First-principles data

HSE06 predicts that the (110) face of RbCl2F (P4/mmm) (14.0 Å thick) has a surface formation energy of 0.09 J m⁻².